Calculations on MgAl2Se4 (R-3m) with hybrid DFT (HSE06) yield a computed VBM–CBM gap of 2.09 eV.